DFT results

- Sc2Pt4Al3 in Cmce: r²SCAN (remark: elastically unstable) elastic modulus c11 287 GPa, elastic modulus c12 82.6 GPa, elastic modulus c13 129 GPa, elastic modulus c22 224 GPa, elastic modulus c23 150 GPa, elastic modulus c33 221 GPa
- La2Te (lanthanum telluride) in I4/mmm: r2SCAN+rVV10 shear modulus G 29 GPa, Young's modulus E 74 GPa